Calculated properties

| compound | space group | functional | result |
|---|---|---|---|
| Ba2ZnSeO6 | Fm-3m | MACE-MPA-0 (machine-learned potential) | cell volume (Z = 4) 533.7 Å³ |
| Ce2Sn5 | Cmmm | r2SCAN meta-GGA | cell volume (28 atoms) 764.1 Å³ |
| MnAl5 | P6322 | r2SCAN meta-GGA | cell volume 179.2 Å³; number of atoms in the cell 12 |
| Cu3Au-type ScPt3 | - | MACE-MPA-0 (machine-learned potential) | cell volume (Z = 1) 65.00 Å³ |
| Cs2Cr3NpO12 | R3 | r2SCAN meta-GGA | cell volume (hexagonal axes) 901.8 Å³; number of atoms in the cell 54; volume per atom 16.70 Å³ |
| CaSnGeO5 | P-1 | HSE06 hybrid DFT | cell volume (16 atoms) 205.8 Å³ |
| InGa2P2As | I-4m2 | PET-MAD-S 1.6 (machine-learned potential) | cell volume (12 atoms) 274.6 Å³; volume per atom 22.88 Å³ |
| marcasite-type osmium diphosphide | Pnnm | HSE06 hybrid DFT | cell volume (Z = 2) 87.18 Å³; volume per atom 14.53 Å³ |
| AlH3 (alane) | R-3c | HSEsol | cell volume (hexagonal axes) 191.0 Å³; number of formula units Z 6 |
| Hf4NiSi | I422 | r2SCAN meta-GGA | cell volume (Z = 2) 218.9 Å³ |
| TiCu3 | Fm-3m | r2SCAN+rVV10 | cell volume 199.4 Å³; number of formula units Z 4 |
| Ca2Si (dicalcium silicide) | P-62m | r2SCAN+rVV10 | cell volume (Z = 3) 247.5 Å³ |
| CsRbHgTe | P-43m | DFT (PBEsol) | cell volume (16 atoms) 644.6 Å³ |
| LaAg4 | Cmcm | SOGGA | cell volume 431.7 Å³; number of formula units Z 4 |
| HfGeAs | P4/nmm | r2SCAN meta-GGA | cell volume (Z = 2) 110.7 Å³ |
| Cd8S6TeSe | Pm | HSE06 hybrid DFT | cell volume 433.2 Å³; number of atoms in the cell 16; volume per atom 27.08 Å³ |
| MnRu3C | Pm-3m | DFT (PBE) | cell volume (5 atoms) 64.30 Å³ |
| Fe6O | P-31m | r2SCAN meta-GGA | cell volume 80.93 Å³; number of atoms in the cell 7 |
| V2Hg2C | P-3m1 | r2SCAN meta-GGA | cell volume 74.70 Å³; number of formula units Z 1 |
| NaPrRuH6 | F-43m | PET-OMat-S (machine-learned potential) | cell volume 382.4 Å³; number of atoms in the cell 36; volume per atom 10.62 Å³ |
| Mg2Bi | I4/mmm | DFT (PBE) | cell volume 155.7 Å³; number of atoms in the cell 6 |
| Hf2CuAu | P4mm | r2SCAN meta-GGA | cell volume 72.08 Å³; number of formula units Z 1 |
| Hf2GeAs3 | P-4m2 | DFT (PBEsol) | cell volume 108.9 Å³; number of formula units Z 1 |
| Er11Fe4P6 | C2/m | DFT (PBE) | cell volume (Z = 2) 848.4 Å³ |
| LaPtSb | F-43m | r2SCAN meta-GGA | cell volume 319.9 Å³; number of atoms in the cell 12 |
| Cs2InAlBr4Cl2 | I4/mmm | DFT (PBEsol) | cell volume 660.1 Å³; number of formula units Z 2; volume per atom 33.00 Å³ |
| Mn2Ir3Pt3B2 | P4mm | MACE-MPA-0 (machine-learned potential) | cell volume (10 atoms) 140.2 Å³ |
| Ti5NbAl6 | Immm | PET-OMat-S (machine-learned potential) | cell volume 391.5 Å³; number of atoms in the cell 24; volume per atom 16.31 Å³ |
| Ni2CuAl4 | C2/m | HSE06 hybrid DFT | cell volume 191.2 Å³; number of atoms in the cell 14 |
| Co2Pt4AuCu | P4mm | r2SCAN meta-GGA | cell volume 113.4 Å³; number of atoms in the cell 8 |
| Zn2W3O8 | P213 | r2SCAN+U | cell volume 611.0 Å³; number of atoms in the cell 52 |
| ZrWS5 | P4/n | r2SCAN+rVV10 | cell volume 338.4 Å³; number of atoms in the cell 14 |